DFT results

Am₂AlH₇ (No. 15) was studied in r²SCAN, where its cell volume V equals 856.8 Å³ and its number of formula units Z equals 8.
Within r²SCAN, U₂C₂As (No. 12) is found to have a unit cell volume of 177.5 Å³, a number of atoms in the cell of 10 and a volume per atom of 17.75 Å³.